DFT-r2SCAN run on rock-salt plutonium monophosphide finished: unit-cell volume (8 atoms) = 185.3 Å³, volume per atom = 23.16 Å³
DFT-r2SCAN run on ThRh2B2C (space group No. 139) finished: unit-cell volume (Z = 2) = 152.7 Å³, volume per atom = 12.72 Å³
rev-vdW-DF2 run on ZrSn2Se3S3 (space group R3) finished: unit-cell volume (hexagonal axes) = 673.4 Å³, number of formula units Z = 3
DFT-r2SCAN run on Zr3Zn2In (space group No. 123) finished: unit-cell volume (6 atoms) = 117.0 Å³
PET-OMat-S (machine-learned potential) run on Ca2Pt2Al (space group No. 71) finished: unit-cell volume (Z = 2) = 216.9 Å³
r2SCAN+U run on Ba3Fe2TiO8 (space group No. 123) finished: unit-cell volume = 193.1 Å³, number of formula units Z = 1
DFT-r2SCAN run on Sr3Cu4Zn7 (space group No. 12) finished: unit-cell volume (Z = 2) = 552.4 Å³
DFT-r2SCAN run on IrCu5 (space group No. 12) finished: unit-cell volume (Z = 2) = 144.6 Å³, volume per atom = 12.05 Å³
DFT-PBE run on beta-CuCNS (space group No. 186) finished: unit-cell volume = 141.8 Å³, number of formula units Z = 2
DFT (LDA) run on Ga5NP3As (space group No. 160) finished: unit-cell volume (hexagonal axes) = 553.5 Å³, number of atoms in the cell = 30, volume per atom = 18.45 Å³
DFT-PBEsol run on Sr2ScNbO6 (space group Fm-3m) finished: unit-cell volume = 523.7 Å³, number of formula units Z = 4
DFT-r2SCAN run on rhombohedral ZnIn2S4 (space group R3m) finished: unit-cell volume (hexagonal axes) = 487.2 Å³, number of formula units Z = 3
DFT-r2SCAN run on Y2Fe5Co12 (space group No. 166) finished: unit-cell volume (hexagonal axes, 57 atoms) = 737.6 Å³, volume per atom = 12.94 Å³
r2SCAN+rVV10 run on Fr2LiEuBr6 (space group No. 225) finished: unit-cell volume = 1368 Å³, number of formula units Z = 4
DFT-r2SCAN run on ScCoGa (space group No. 62) finished: unit-cell volume = 190.0 Å³, number of atoms in the cell = 12
DFT-r2SCAN run on Fe3CoAl4 (space group I4/mmm) finished: unit-cell volume (Z = 2) = 195.2 Å³
AM05 run on lithium indium sulfide (space group No. 140) finished: unit-cell volume (16 atoms) = 326.0 Å³
BEEF-vdW run on half-Heusler HoPdBi finished: unit-cell volume = 322.4 Å³, number of atoms in the cell = 12, volume per atom = 26.87 Å³
DFT-PBEsol run on Ru2NiGeSi2 (space group No. 123) finished: unit-cell volume = 74.13 Å³, number of atoms in the cell = 6, volume per atom = 12.35 Å³
r2SCAN+rVV10 run on RbCuAuCl6 (space group No. 1) finished: unit-cell volume (9 atoms) = 245.5 Å³, volume per atom = 27.28 Å³
DFT-HSE06 run on TaVGe (space group No. 189) (remark: doubtful) finished: unit-cell volume = 138.6 Å³, number of atoms in the cell = 9, volume per atom = 15.40 Å³
DFT-PBEsol run on LiSc4Ir2 (space group No. 166) finished: unit-cell volume (hexagonal axes, Z = 3) = 390.5 Å³
DFT-r2SCAN run on Ag4CdSi2Te7 (space group C2) finished: unit-cell volume (Z = 2) = 868.0 Å³
PET-OMat-S (machine-learned potential) run on Nb5Cu2 (space group No. 139) finished: unit-cell volume (14 atoms) = 233.6 Å³
r2SCAN+rVV10 run on MgTe9 (space group No. 5) finished: unit-cell volume (40 atoms) = 1327 Å³, volume per atom = 33.17 Å³
r2SCAN+rVV10 run on K3Mg2SnCl9 (space group No. 164) finished: unit-cell volume (Z = 1) = 405.8 Å³
MS1 run on Hg3Te2I2 (space group No. 199) finished: unit-cell volume (Z = 4) = 1061 Å³, volume per atom = 37.89 Å³
r2SCAN+rVV10 run on Tl3AsI6 (space group No. 225) finished: unit-cell volume (40 atoms) = 1695 Å³, volume per atom = 42.37 Å³
r2SCAN+rVV10 run on TlHgCl3 (space group No. 62) finished: unit-cell volume = 556.0 Å³, number of formula units Z = 4
PET-OMAD-S (machine-learned potential) run on MgZnSn (space group No. 194) finished: unit-cell volume = 120.2 Å³, number of formula units Z = 2, volume per atom = 20.04 Å³
r2SCAN+U run on ordered Cu2W0.75Mo0.25TcO6 (space group No. 148) finished: unit-cell volume (hexagonal axes) = 1274 Å³, number of atoms in the cell = 120
MACE-MPA-0 (machine-learned potential) run on CoNiSn (space group No. 63) finished: unit-cell volume (12 atoms) = 165.4 Å³, volume per atom = 13.78 Å³